Rb$_2$Yb$_2$SbP [#99] by r2SCAN+rVV10 => unit cell volume (6 atoms) 212.8 Å³, volume per atom 35.46 Å³
TaNbC [#156] by DFT-PBEsol => unit cell volume (Z = 1) 41.16 Å³
PdNi3Ge2Si2 [Pm] by DFT-PBEsol => unit cell volume 105.3 Å³, number of formula units Z 1
body-centered cubic Au by TPSS => unit cell volume (2 atoms) 35.09 Å³
C14 ZrAl$_2$ by DFT-r2SCAN => unit cell volume 210.6 Å³, number of formula units Z 4
K$_3$V$_2$O$_6$ [#65] by DFT-HSE06 => unit cell volume 624.8 Å³, number of atoms in the cell 44, volume per atom 14.20 Å³
YSc$_6$InN$_8$ [#12] by DFT-PBE => unit cell volume (Z = 2) 389.0 Å³
Na2Pb3NpSe6 [C2/m] by r2SCAN+rVV10 => unit cell volume 655.7 Å³, number of atoms in the cell 24, volume per atom 27.32 Å³
PtI2 [P41212] by r2SCAN+rVV10 => unit cell volume 383.8 Å³, number of formula units Z 4
BaPdTe$_2$ [#119] by DFT-PBEsol => unit cell volume 238.1 Å³, number of formula units Z 2, volume per atom 29.76 Å³
CsSm$_2$AgSe$_4$ [#63] by DFT-r2SCAN => unit cell volume 951.4 Å³, number of formula units Z 4
Sc$_8$CP$_3$S$_4$ [#166] by DFT-r2SCAN => unit cell volume (hexagonal axes) 843.4 Å³, number of atoms in the cell 48
Ti$_3$PtN [#221] by DFT-r2SCAN => unit cell volume (Z = 1) 67.90 Å³, volume per atom 13.58 Å³
CaPO3F [P63mc] by DFT-r2SCAN => unit cell volume 171.8 Å³, number of atoms in the cell 12, volume per atom 14.32 Å³
RuFeNiAl [F-43m] by PET-OMat-S (machine-learned potential) => unit cell volume 202.4 Å³, number of atoms in the cell 16
Cs2KAgF6 [Fm-3m] by r2SCAN+rVV10 => unit cell volume (40 atoms) 761.2 Å³